{"formula": "TbWB4", "sg": "Pbam", "case": "at 300 K", "xc": "r2SCAN meta-GGA", "single-grain lattice thermal conductivity κl (a axis, 100 nm grain) [W/(m·K)]": 15, "intragrain lattice thermal conductivity along b for a grain size of 100 nm [W/(m·K)]": 11, "lattice thermal conductivity κL of an individual 100 nm crystallite along the c axis [W/(m·K)]": 14}
{"formula": "MnPtTeO₆", "sg": "P-31c, No. 163", "case": "temp. 300 K", "xc": "r2SCAN+U", "single-grain lattice thermal conductivity κl (a axis, 100 nm grain) [W/(m·K)]": 9.5, "intragrain lattice thermal conductivity along b for a grain size of 100 nm [W/(m·K)]": 9.5, "lattice thermal conductivity κL of an individual 100 nm crystallite along the c axis [W/(m·K)]": 3.5}